compound  symmetry  case  method  remark  number of singly occupied orbitals in the +1 charge state  number of singly occupied orbitals in the 0 charge state
Ta$_2$Pt$_3$Se$_8$  #55  substitutional Br on the Se site (Br$_{Se}$), site 4h at 0.07 0.37 0.5  r2SCAN with HSE06 band edges  further charges may be stable  0.00  1